Calculations on orthorhombic WSSe (Pnnm, No. 58) with HSE06+D3 yield a unit cell volume of 229.3 Å³ and a number of formula units Z of 4.

Calculations on HfZr3Pt2N2 (P3m1) with r2SCAN yield a unit cell volume (8 atoms) of 125.8 Å³ and a volume per atom of 15.72 Å³.

With PET-OMat-S (machine-learned potential), we obtain for tetragonal Hf<sub>5</sub>CrCo<sub>4</sub> (P4/mmm, No. 123) a unit cell volume (Z = 1) of 158.9 Å³.

With PET-OMat-S (machine-learned potential), we obtain for tetragonal YRu<sub>2</sub>P<sub>2</sub> (I4/mmm, No. 139) a unit cell volume (Z = 2) of 157.0 Å³.

Calculations on orthorhombic VB<sub>4</sub> (Immm, No. 71) with PBE yield a unit cell volume (Z = 2) of 78.70 Å³.

With PBE, we obtain for hexagonal Cd<sub>2</sub>Bi (P6/mmm, No. 191) a unit cell volume (3 atoms) of 80.41 Å³.

Calculations on C19H12CoN4O4 (Cc) with r2SCAN+rVV10 yield a unit cell volume of 1587 Å³ and a number of atoms in the cell of 160.

With r2SCAN, we obtain for rhombohedral Cu<sub>2</sub>HfO<sub>4</sub> (R-3m, No. 166) a unit cell volume (hexagonal axes) of 266.3 Å³ and a number of formula units Z of 3.

Calculations on hexagonal ReSiB<sub>2</sub>P<sub>3</sub> (P6<sub>3</sub>mc, No. 186) with r2SCAN yield a unit cell volume (Z = 2) of 189.3 Å³.

With PBEsol, we obtain for tetragonal Cu<sub>2</sub>ZrPd (P4/mmm, No. 123) a unit cell volume of 59.05 Å³ and a number of formula units Z of 1.

Calculations on monoclinic Hg<sub>2</sub>CdSeS<sub>2</sub> (Cm, No. 8) with r2SCAN yield a unit cell volume (12 atoms) of 323.2 Å³.

With MS-B86bl, we obtain for InGaP2 (C2/m) a unit cell volume of 150.0 Å³ and a number of formula units Z of 2.

With r2SCAN, we obtain for rhombohedral Sr<sub>3</sub>Ta<sub>2</sub>O<sub>8</sub> (R-3m, No. 166) a unit cell volume (hexagonal axes, Z = 3) of 617.0 Å³ and a volume per atom of 15.82 Å³.

Calculations on L12 ZrIr<sub>3</sub> (Pm-3m, No. 221) with PBEsol yield a unit cell volume (4 atoms) of 60.75 Å³.

With CHGNet 0.3.0 (machine-learned potential), we obtain for tetragonal CeCoSi (P4/nmm, No. 129) a unit cell volume (Z = 2) of 108.6 Å³ and a volume per atom of 18.11 Å³.

Calculations on tetragonal Mn<sub>3</sub>Fe<sub>3</sub>Ni<sub>4</sub> (P4/mmm, No. 123) with PBEsol (remark: doubtful) yield a unit cell volume (10 atoms) of 105.4 Å³ and a volume per atom of 10.54 Å³.

With r2SCAN, we obtain for trigonal Au (P-3c1, No. 165) a unit cell volume of 745.9 Å³, a number of atoms in the cell of 42 and a volume per atom of 17.76 Å³.

With PET-OMat-S (machine-learned potential), we obtain for hexagonal Ti<sub>3</sub>Co<sub>2</sub>Ag<sub>3</sub> (P-62m, No. 189) a unit cell volume of 122.2 Å³ and a number of atoms in the cell of 8.

With r2SCAN+rVV10, we obtain for rhombohedral TlSi<sub>9</sub> (R-3m, No. 166) a unit cell volume (hexagonal axes) of 1273 Å³, a number of formula units Z of 6 and a volume per atom of 21.22 Å³.

With r2SCAN, we obtain for orthorhombic FeNi<sub>2</sub>Te (Amm2, No. 38) a unit cell volume of 974.1 Å³ and a number of formula units Z of 16.

Calculations on Tl2NiIrO6 (C2/m) with r2SCAN+U yield a unit cell volume (Z = 2) of 236.6 Å³.

Calculations on monoclinic CrRh<sub>2</sub>Te<sub>4</sub> (C2/m, No. 12) with PBEsol yield a unit cell volume of 303.7 Å³ and a number of formula units Z of 2.

With PET-OMAD-S (machine-learned potential), we obtain for monoclinic YIn<sub>2</sub>AlN<sub>4</sub> (Pm, No. 6) a unit cell volume of 116.6 Å³ and a number of atoms in the cell of 8.

With LDA, we obtain for tetragonal ZrAuCu (I4mm, No. 107) a unit cell volume of 97.85 Å³ and a number of atoms in the cell of 6.

Calculations on rhombohedral In<sub>4</sub>GaN<sub>4</sub>Bi (R3m, No. 160) with r2SCAN yield a unit cell volume (hexagonal axes) of 567.9 Å³, a number of formula units Z of 3 and a volume per atom of 18.93 Å³.

Calculations on cubic W<sub>3</sub>Ge (Pm-3n, No. 223) with PBEsol yield a unit cell volume (Z = 2) of 121.1 Å³.

Calculations on WMoO4 (Pnc2) with SevenNet-0 (machine-learned potential) (remark: doubtful: it relaxed to a cell whose proportions differ from the given one's by over 8%) yield a unit cell volume (12 atoms) of 149.3 Å³ and a volume per atom of 12.44 Å³.

Calculations on triclinic CuNi<sub>8</sub>F<sub>24</sub> (P1, No. 1) with r2SCAN yield a unit cell volume of 367.3 Å³ and a number of formula units Z of 1.

With PBEsol, we obtain for Cu6GaGe (P-6m2) a unit cell volume (8 atoms) of 96.97 Å³.

Calculations on rhombohedral Rh<sub>2</sub>Sn<sub>3</sub>S<sub>3</sub> (R-3, No. 148) with r2SCAN+rVV10 yield a unit cell volume (hexagonal axes, 96 atoms) of 1980 Å³.

Calculations on monoclinic LiNbO<sub>3</sub> (P2<sub>1</sub>/c, No. 14) with PBEsol yield a unit cell volume (Z = 8) of 478.1 Å³.

Calculations on rhombohedral Be<sub>7</sub>SiN<sub>6</sub> (R-3m, No. 166) with r2SCAN yield a unit cell volume (hexagonal axes) of 611.5 Å³ and a number of atoms in the cell of 84.